{"formula": "NpReB4", "sg": "Cmmm", "xc": "r2SCAN meta-GGA", "cohesive energy (E_coh) [eV/atom]": 6.69, "DOS at the Fermi level [per eV per atom]": 0.29}